r²SCAN+rVV10 gives Cs₂MnRhS₄ (C2/c, No. 15) an average QTAIM charge of Cs of 0.82 e, an average QTAIM charge of Mn of 1.10 e, an average QTAIM charge of Rh of 0.37 e and an average QTAIM charge of S of -0.78 e.
r²SCAN predicts that La3Ag (P4/mmm) has an average QTAIM charge of La of 0.44 e and an average QTAIM charge of Ag of -1.33 e.
r²SCAN gives Hf₃Fe₄Ge₂Si₂ (Immm, No. 71) an average QTAIM charge of Hf of 1.59 e, an average QTAIM charge of Fe of -0.21 e, an average QTAIM charge of Ge of -1.25 e and an average QTAIM charge of Si of -0.70 e.
r²SCAN predicts that Mg₄GaSn₂ (P1, No. 1) has an average QTAIM charge of Mg of 1.46 e, an average QTAIM charge of Ga of -2.25 e and an average QTAIM charge of Sn of -1.79 e.
r²SCAN predicts that Zr₂PdPtCu₂In₂ (P4̄m2, No. 115) has an average QTAIM charge of Zr of 1.63 e, an average QTAIM charge of Pd of -1.19 e, an average QTAIM charge of Pt of -1.63 e, an average QTAIM charge of Cu of -0.44 e and an average QTAIM charge of In of 0.23 e.
r²SCAN+rVV10 predicts that Cs₃Rb₃Te₂Se₄ (P6̄2m, No. 189) has an average QTAIM charge of Cs of 0.77 e, an average QTAIM charge of Rb of 0.79 e, an average QTAIM charge of Te of -0.77 e and an average QTAIM charge of Se of -0.79 e.
r²SCAN+rVV10 gives C₁₂H₁₆Cs₂N₁₂O₁₆Zn (C2/m, No. 12) an average QTAIM charge of Cs of 0.93 e, an average QTAIM charge of Zn of 1.39 e, an average QTAIM charge of C of 1.96 e, an average QTAIM charge of O of -1.26 e, an average QTAIM charge of N of -1.34 e and an average QTAIM charge of H of 0.58 e.
r²SCAN+U gives SrCaFe(PO4)2 (P-1) an average QTAIM charge of Sr of 1.71 e, an average QTAIM charge of Ca of 1.63 e, an average QTAIM charge of Fe of 1.51 e, an average QTAIM charge of P of 3.86 e and an average QTAIM charge of O of -1.57 e.